Calculations on Ba3Sc2O6 (I4/mmm) with rigid-ion Morse (force field) yield a cell volume V (22 atoms) of 372.2 Å³.

Calculations on LaPd3Si (P4mm) with r2SCAN yield a cell volume V (5 atoms) of 94.16 Å³ and a volume per atom of 18.83 Å³.

With SevenNet-0 (machine-learned potential), we obtain for MoC (F-43m) a cell volume V of 103.6 Å³ and a number of atoms in the cell of 8.

With PBE+U, we obtain for Zn3B2VO8 (Pmc21) a cell volume V (Z = 2) of 283.6 Å³ and a volume per atom of 10.13 Å³.

With PET-MAD-S 1.6 (machine-learned potential), we obtain for SrPbAl4Te8 (P422) a cell volume V (Z = 1) of 463.3 Å³.

With MACE-MPA-0 (machine-learned potential), we obtain for Ba3Ca3Hg4 (Amm2) a cell volume V of 739.5 Å³, a number of formula units Z of 2 and a volume per atom of 36.97 Å³.

With PBEsol, we obtain for V3GaC2 (P63/mmc) a cell volume V (Z = 2) of 127.4 Å³.

With RPBE, we obtain for RuIrCuPt (P4mm) a cell volume V of 57.31 Å³, a number of formula units Z of 1 and a volume per atom of 14.33 Å³.

Calculations on SrGeO3 (Pm-3m) with HSE06 yield a cell volume V of 54.73 Å³ and a number of formula units Z of 1.

With PBE, we obtain for CuZnS4 (P21/c) a cell volume V (Z = 2) of 206.7 Å³.

With PBEsol, we obtain for Hf2Ti2CrC5 (R-3m) a cell volume V (hexagonal axes) of 313.2 Å³ and a number of atoms in the cell of 30.

With r2SCAN+D3(BJ)-ATM, we obtain for CuNbO3 (P-1) a cell volume V (Z = 2) of 121.0 Å³.

Calculations on SnSi3 (Imm2) with GFN1-xTB (tight binding) yield a cell volume V of 385.8 Å³ and a number of formula units Z of 4.

Calculations on BaZrO2Se (P4/mmm) with r2SCAN yield a cell volume V (Z = 1) of 98.57 Å³.

With r2SCAN, we obtain for HfCoSi (Pnma) a cell volume V of 172.0 Å³, a number of formula units Z of 4 and a volume per atom of 14.33 Å³.

With r2SCAN, we obtain for IrCuZn3 (Cmmm) a cell volume V (20 atoms) of 263.4 Å³ and a volume per atom of 13.17 Å³.